Sr2Au3Ga5 [Ibam] by r2SCAN → electrons per atom (filled shells, Au 5d) 9.6, band centre from the Fermi level (filled shells, Au 5d) -5.10 eV, electrons per atom (filled shells, Ga 4s) 1.3, band centre from the Fermi level (filled shells, Ga 4s) -6.33 eV, electrons per atom (filled shells, Ga 4p) 2.4, band centre from the Fermi level (filled shells, Ga 4p) -3.06 eV
BaNpMoO6 [C2, no. 5] by r2SCAN+U → formation energy -2.77 eV per atom